When the (001) facet of MgLa2 (Cmcm, No. 63) (5.7-Å-thick slab) is calculated with DFT (r2SCAN) (remark: doubtful: the cells may differ in a second way, such as a distortion that only some of them made, so their differences needn't come from the stated change), the distance between the film's outermost nuclei is 3.908 Å.